Calculations on CoNi2Ga (P4/mmm) with PBEsol+DMFT yield an electronic specific heat coefficient C_el/T of 76.92 mJ/(mol K²).
Calculations on IrNi5 (P-62m) (-1.5% biaxial strain in the (0001) plane) with PBEsol+DMFT yield an electronic specific heat coefficient C_el/T of 54.270 mJ/(mol K²).